Computed values

EuCd₂I₆ (europium cadmium iodide) (R-3m, no. 166) by r²SCAN+rVV10 -> effective density of valence states at 300 K 3.7e+20 per cm³, distance to the next valence band of its spin 0.00 eV, distance to the valence top of the other spin 2.51 eV